Within r²SCAN, Pb4ScSb3O13 [R3m] is found to have an E_f of -1.8 eV per atom.
Within r²SCAN, ScAgGa [C2/m] is found to have an E_f of -0.4 eV per atom.
Zn3HgTe4 [R3m] was studied in MACE-MPA-0 (machine-learned potential), where its E_f equals -0.4 eV per atom.
Bi2NbO5 [P2/m] was studied in r²SCAN+rVV10, where its E_f equals -1.8 eV per atom.
CdZnGe2Sb4 [I-4] was studied in GGA-PBEsol, where its E_f equals 0.0 eV per atom.
Within r²SCAN, Pb2Sn2HgTe5 [Cm] is found to have an E_f of -0.3 eV per atom.
Within r²SCAN+rVV10, Ag4Sb3Se8 [R-3m] is found to have an E_f of -0.1 eV per atom.
Nb4Pt5Ge5 [I-4] was studied in r²SCAN, where its E_f equals -0.6 eV per atom.
Ba2Cu3 [R-3m] was studied in GGA-PBEsol, where its E_f equals 0.1 eV per atom.
V3C2 [R-3c] was studied in HSE (remark: doubtful: it includes the strain energy of another functional's geometry), where its E_f equals -0.6 eV per atom.
Within r²SCAN, YMg2Co [Cmcm] is found to have an E_f of 0.0 eV per atom.
Within r²SCAN+rVV10, Tl4PoSe4 [C2/m] is found to have an E_f of -0.4 eV per atom.
In4NP2Sb [P3m1] was studied in mBEEF, where its E_f equals 0.0 eV per atom.
Within r²SCAN, PdCu6Sn [P-6m2] is found to have an E_f of 0.0 eV per atom.
sulvanite Cu3NbS4 [P-43m] was studied in GGA-PBEsol, where its E_f equals -0.6 eV per atom.
Within RPA@r²SCAN, HfTiNbSn [P4mm] is found to have an E_f of -0.3 eV per atom.
Within r²SCAN, Co7Ni2Ir [C2/m] is found to have an E_f of 0.0 eV per atom.
Within HSEsol, BiVO2(SeO3)2 [P21/c] is found to have an E_f of -1.4 eV per atom.
Within GGA-PBEsol, MgCdZn3Te5 [Cm] is found to have an E_f of -0.5 eV per atom.
Within RPA@r²SCAN, Nb2FeZn [P4/mmm] (remark: doubtful: it includes the strain energy of another functional's geometry) is found to have an E_f of 0.0 eV per atom.
Ca3Y2S6 [C2/m] was studied in r²SCAN, where its E_f equals -2.4 eV per atom.
Within SevenNet-l3i5 (machine-learned potential), anti-CdI2-type dititanium oxide is found to have an E_f of -1.8 eV per atom.
Within r²SCAN, RaCe2MnS5 [I4/mcm] is found to have an E_f of -2.1 eV per atom.
Within r²SCAN+rVV10, a random solid solution of InGaSe (75% In) [P63/mmc] is found to have an E_f of -0.7 eV per atom.